## Lu3Al5O12 [Ia-3d]
HSE06 results
computed Eg (direct): 6.65 eV
computed band gap including spin-orbit coupling: 6.53 eV
lab value: band gap = 7.0 eV (garnet), optical gap = 7.5 eV (garnet, Ce3+-activated phosphor host)

## RbLiV2O6 [C2/c]
HSE06 results
computed Eg (direct): 4.46 eV
computed band gap including spin-orbit coupling: 4.39 eV

## tantalum molybdenum oxide TaMo2O6 [P42nm, No. 102]
HSE06 results
computed Eg (direct): 1.25 eV
density: 7.45 g/cm3
E_compound − E_competing phases: 18 meV atom⁻¹

## KCrF3 [P4/mmm]
HSE06 results
computed Eg (direct): 3.80 eV

## cesium cerium scandium selenide Cs2CeSc2Se6 [C2/m, No. 12]
HSE06 results
computed Eg (direct): 2.03 eV
computed band gap including spin-orbit coupling: 1.75 eV
computed direct band gap with SOC: 1.84 eV

## AgFeP2O7 [P21/c]
HSE06 results
computed Eg (direct): 3.42 eV

## potassium strontium neptunium oxide K3Sr2NpO6 [C2/m, No. 12]
HSE06 results
computed Eg (direct): 3.23 eV

## SrMgAsF [P4/nmm, No. 129]
HSE06 results
computed Eg (direct): 2.15 eV
density: 4.09 g/cm3
E_compound − E_competing phases: 26 meV atom⁻¹

## barium mercury sulfide Ba2HgS5 [Pnma, No. 62]
PBE0 results
computed Eg (direct): 3.44 eV

## silver lead pyrophosphate (Ag2PbP2O7) [P-1, No. 2]
HSE06 results
computed Eg (direct): 4.16 eV
computed band gap including spin-orbit coupling: 3.94 eV
computed direct band gap with SOC: 4.10 eV

## cadmium sulphide (CdS) [R3m, No. 160]
HSE06 results
computed Eg (direct): 2.21 eV
computed band gap including spin-orbit coupling: 2.19 eV
lab value: CdS (P63mc): band gap = 2.42 eV (bulk); CdS (β): band gap = 2.5 eV (single crystal)

## Li6US6 [R-3m]
HSE06 results
computed Eg (direct): 2.15 eV
computed band gap including spin-orbit coupling: 1.87 eV
computed direct band gap with SOC: 1.87 eV

## zinc cobalt fluoride ZnCoF5 [P-1, No. 2]
HSE06 results
computed Eg (direct): 3.69 eV

## sodium strontium uranium telluride Na3Sr2UTe6 [C2/m, No. 12]
HSE06 results
computed Eg (direct): 1.44 eV

## cesium hexafluorophosphate (CsPF6) [R-3m, No. 166]
HSE06 results
computed Eg (direct): 10.02 eV
computed band gap including spin-orbit coupling: 9.89 eV

## Ag5PSe4Cl2 [Amm2]
HSE06 results
computed Eg (direct): 2.10 eV
computed band gap including spin-orbit coupling: 1.82 eV

## cavoite (CaV3O7)
r2SCAN+U results
computed Eg (direct): 2.34 eV

## copper aluminate (CuAl2O4) [P1, No. 1]
r2SCAN+U results
computed Eg (direct): 0.67 eV

## triclinic ferric vanadate
r2SCAN+U+rVV10 results
computed Eg (direct): 2.61 eV
lab value: band gap = 2.1 eV (phase I)

## LiGdNiPb [F-43m]
HSE06 results
computed Eg (direct): 1.11 eV

## calcium oxalate (CaC2O4) [Pmna, No. 53]
HSE06 results
computed Eg (direct): 4.99 eV

## gallium tungsten nitride Ga2WN4 [Pna21, No. 33]
r2SCAN results
computed Eg (direct): 2.60 eV

## Al7Ge2P7 [R3m, No. 160]
HSE06 results
computed Eg (direct): 0.87 eV
computed band gap including spin-orbit coupling: 0.83 eV

## lutetium hafnium oxide Lu4Hf3O12 [P-1, No. 2]
HSE06 results
computed Eg (direct): 6.14 eV
computed band gap including spin-orbit coupling: 6.12 eV
computed direct band gap with SOC: 6.12 eV